| compound | symmetry | functional | vib. free energy (50 K) [meV per atom] | vib. free energy (100 K) [meV per atom] | vib. free energy (200 K) [meV per atom] | vib. free energy (298 K) [meV per atom] | vib. free energy (600 K) [meV per atom] | vib. free energy (1000 K) [meV per atom] |
|---|---|---|---|---|---|---|---|---|
| TiTaC2 | #123 | DFT (r2SCAN) | 76 | 75 | 67 | 53 | -23 | -179 |